crystal & space group & case & functional & remark & result \\
\hline
HfMnRhPt & #119 & - & r2SCAN & - & density of states at the Fermi energy 0.44 per eV per atom \\
MgZnSn$_{2}$O$_{6}$ & #146 & - & r2SCAN & - & atomic volume 11 Å3/atom \\
MgNi3Sn2 & P6/mmm & - & r2SCAN & - & elastic tensor component C$_{11}$ 143 GPa; elastic tensor component C$_{12}$ 83.0 GPa; elastic tensor component C$_{13}$ 80.0 GPa; elastic tensor component C$_{33}$ 267 GPa; elastic tensor component C$_{44}$ 50.9 GPa \\
La$_{2}$PtO$_{4}$ & #64 & electron transport & r²SCAN+SOC & The undoped crystal's own electrons and holes change the coefficient by 10 μV/K or more up to 10¹⁸ per cm³ at 600 K and up to 10¹⁹ at 900 K, and the second set's often at heavier doping and lower temperature too. Those values hang on the gap, and on giving electrons and holes the same relaxation time. r2SCAN usually makes a gap too narrow. HSE06 gives these bands a gap of 1.76 eV & maximum power factor divided by relaxation time at 300 K 13 ×10¹⁰ W/(m K² s); maximum power factor divided by relaxation time at 600 K 25 ×10¹⁰ W/(m K² s); maximum power factor divided by relaxation time at 900 K 37 ×10¹⁰ W/(m K² s) \\
Ca$_{2}$Pd$_{4}$Ge$_{3}$ & #64 & - & r2SCAN & - & resistivity–mean free path product along the worst axis 17.6 ×10⁻¹⁶ Ω m² \\
CuPt-ordered InGaP2 & R3m & at 600 K & r2SCAN & - & a-axis phonon thermal conductivity κ$_{ph}$ 18 W/m·K; b-direction phonon thermal conductivity k$_{ph}$ 18 W/m·K; κ$_{ph}$ ∥ c 17 W/m·K \\
Cs$_{3}$KMg$_{2}$F$_{9}$ & #164 & - & r2SCAN & - & average net Bader charge per Cs atom 0.93 e; average net Bader charge per K atom 0.88 e; average net Bader charge per Mg atom 1.79 e; average net Bader charge per F atom -0.81 e \\
YSe on GaAs(110) & - & - & r2SCAN & - & interfacial energy 0.09 J/m^2 \\